DFT results

At the DFT (LDA) level, GeH4 (space group Cmcm) shows a cell volume (20 atoms) of 150.2 Å³.
At the r²SCAN+U level, Hg$_{2}$CrO$_{4}$ (space group Fd$\bar{3}$m, No. 227) shows a cell volume V of 827.1 Å³ and a number of atoms in the cell of 56.
At the DFT-HSE06 level, PbTe$_{3}$ (space group P4/mmm, No. 123) shows a unit-cell volume of 132.7 Å³ and a number of atoms in the cell of 4.
At the r²SCAN+rVV10 level, RaCd$_{2}$As$_{2}$ (space group I4/mmm, No. 139) shows a volume of the conventional unit cell of 270.0 Å³ and a number of formula units Z of 2.
At the PET-OMat-S (machine-learned potential) level, Sn2Si2Ge3C (space group Fmm2) shows a volume of the unit cell (32 atoms) of 696.2 Å³.
According to MACE-MPA-0 (machine-learned potential), MgY$_{2}$O$_{4}$ (space group I4/mmm, No. 139) has a cell volume of 172.1 Å³ and a number of atoms in the cell of 14.
At the vdW-DF3-opt1 level, NaCl-type CuO shows a unit cell volume of 73.46 Å³, a number of formula units Z of 4 and a volume per atom of 9.182 Å³.
According to DFT-PBE, Cs$_{3}$Rb$_{2}$Au$_{5}$ (space group C2/m, No. 12) has a cell volume (40 atoms) of 2406 Å³ and a volume per atom of 60.16 Å³.
At the SevenNet-0 (machine-learned potential) level, GeWO5 (space group Pmc21) shows a unit cell volume of 208.9 Å³, a number of formula units Z of 2 and a volume per atom of 14.92 Å³.
According to DFT-PBEsol, MgZnGeSiAs$_{4}$ (space group I$\bar{4}$, No. 82) has a unit cell volume of 367.8 Å³ and a number of atoms in the cell of 16.
According to DFT-r2SCAN, HfRu$_{2}$VO$_{8}$ (space group P$\bar{4}$m2, No. 115) has a volume of the conventional unit cell of 145.9 Å³ and a number of formula units Z of 1.
According to DFT-PBEsol, TiPtNi$_{2}$Si$_{8}$ (space group Cmmm, No. 65) has a unit cell volume of 348.0 Å³, a number of atoms in the cell of 24 and a volume per atom of 14.50 Å³.
At the DFT-HSE06 level, BaV8O21 (space group P-1) shows a unit cell volume (Z = 2) of 799.8 Å³ and a volume per atom of 13.33 Å³.
According to PET-OMat-S (machine-learned potential), SrRhGaO$_{6}$ (space group P312, No. 149) has a unit cell volume (Z = 1) of 126.4 Å³ and a volume per atom of 14.05 Å³.
According to DFT-r2SCAN, Mn$_{6}$Co$_{6}$Ga$_{3}$Ge (space group R3m, No. 160) has a conventional cell volume (hexagonal axes) of 579.4 Å³ and a number of formula units Z of 3.
According to DFT-r2SCAN, Fe7Al8 (space group C2221) has a unit cell volume (Z = 4) of 799.2 Å³.